Simulation summary

DFT (r2SCAN) run on Ba8Nb7O24 (#164) finished: cell volume = 551.9 Å³, number of formula units Z = 1
PBE+D3(BJ) run on zinc blende indium bismuthide finished: cell volume (8 atoms) = 305.8 Å³
DFT-PBE run on Sr2SbVO6 (Pm) finished: cell volume = 163.2 Å³, number of formula units Z = 1, volume per atom = 16.32 Å³
DFT-PBEsol run on Zr2GeO6 (Immm) finished: cell volume = 185.7 Å³, number of atoms in the cell = 18
DFT (r2SCAN) run on WMoRu5Cu (#38) finished: cell volume (16 atoms) = 220.5 Å³
hybrid DFT (HSE06) run on ScSF (#129) finished: cell volume = 82.07 Å³, number of atoms in the cell = 6, volume per atom = 13.68 Å³
OFR2 run on CsC2O2 (#12) finished: cell volume = 362.0 Å³, number of atoms in the cell = 20
hybrid DFT (HSE06) run on Nb3MoRu2 (Cmmm) finished: cell volume = 189.7 Å³, number of formula units Z = 2